First-principles data

| Crystal | Symmetry | Method | Remark | Result |
|---|---|---|---|---|
| tetragonal MnAuRhTa | I-4m2, No. 119 | MACE-MPA-0 (machine-learned potential) | - | conventional cell volume 125.5 Å³; number of atoms in the cell 8 |
| trigonal Zr2GeO6 | P-3m1, No. 164 | MACE-MPA-0 (machine-learned potential) | - | conventional cell volume (Z = 1) 96.62 Å³ |
| monoclinic Pd3CoSe8 | C2/m, No. 12 | r2SCAN+rVV10 | - | conventional cell volume 465.8 Å³; number of formula units Z 2; volume per atom 19.41 Å³ |
| tetragonal GaSb | I-4m2, No. 119 | PBEsol | - | conventional cell volume 90.98 Å³; number of atoms in the cell 4 |
| hexagonal Ni2GeTe5 | P63/mmc, No. 194 | r2SCAN+rVV10 | - | conventional cell volume (16 atoms) 380.8 Å³ |
| tetragonal ZnBa2 | I4/mmm, No. 139 | r2SCAN+rVV10 | - | conventional cell volume 254.2 Å³; number of atoms in the cell 6 |
| tetragonal MnPdCo | I4mm, No. 107 | PBE | not the ground state | conventional cell volume 81.27 Å³; number of atoms in the cell 6; volume per atom 13.54 Å³ |
| hexagonal IrMg35 | P-6m2, No. 187 | r2SCAN | - | conventional cell volume (36 atoms) 779.0 Å³ |
| PbSb2O6-type SrSb2O6 | P-31m | PBE | - | conventional cell volume 135.6 Å³; number of atoms in the cell 9 |
| ZrPt8 | I4/mmm | MACE-MPA-0 (machine-learned potential) | - | conventional cell volume (18 atoms) 290.1 Å³ |
| hexagonal Rh3NaB | P6/mmm, No. 191 | mBEEF | - | conventional cell volume (Z = 2) 137.3 Å³ |
| Cd4As2Br3 | Pa-3 | RPBE | - | conventional cell volume 2316 Å³; number of atoms in the cell 72; volume per atom 32.17 Å³ |
| monoclinic CsB3Se5 | P21, No. 4 | r2SCAN+rVV10 | - | conventional cell volume 468.4 Å³; number of formula units Z 2 |
| monoclinic AlGaS3 | Cc, No. 9 | PBEsol | - | conventional cell volume (Z = 4) 425.8 Å³ |
| orthorhombic Fe2LiSbO6 | Fdd2, No. 43 | r2SCAN+U | - | conventional cell volume 865.6 Å³; number of formula units Z 8; volume per atom 10.82 Å³ |
| orthorhombic TaB | Cmcm, No. 63 | HSE06 | - | conventional cell volume (Z = 4) 89.49 Å³ |
| Mg3Sb2Se6 | C2/m | r2SCAN | - | conventional cell volume (Z = 2) 544.9 Å³ |
| trigonal AsAlN2 | P3m1, No. 156 | optB88-vdW | - | conventional cell volume 56.57 Å³; number of formula units Z 1 |
| orthorhombic Rh2LiGe | Immm, No. 71 | r2SCAN | - | conventional cell volume 100.6 Å³; number of atoms in the cell 8; volume per atom 12.58 Å³ |
| cubic Sb | Pm-3m, No. 221 | PBEsol | - | conventional cell volume 28.51 Å³; number of atoms in the cell 1 |
| rhombohedral Al3CuNbTa | R3m, No. 160 | PET-OMAD-S (machine-learned potential) | - | conventional cell volume (hexagonal axes) 266.4 Å³; number of formula units Z 3; volume per atom 14.80 Å³ |
| TaPd10Cu4 | I4/m | r2SCAN | - | conventional cell volume 426.0 Å³; number of formula units Z 2; volume per atom 14.20 Å³ |
| trigonal Zn4HgMg3S8 | P3m1, No. 156 | PET-MAD-S 1.6 (machine-learned potential) | - | conventional cell volume 344.4 Å³; number of atoms in the cell 16 |
| zinc-blende MgSe | F-43m | PBEsol | - | conventional cell volume 209.2 Å³; number of atoms in the cell 8 |